DFT results

europium borohydride in Fdd2 by r2SCAN -> E above hull 0.0 meV atom⁻¹, cohesive energy E<sub>c</sub> 3.43 eV per atom, ρ 2.62 g/cc
La<sub>3</sub>FeO<sub>7</sub> in Cmcm by r2SCAN+U -> centroid of the La-projected phonon DOS 127 1/cm, centroid of the Fe-projected phonon DOS 285 1/cm, centroid of the O-projected phonon DOS 355 1/cm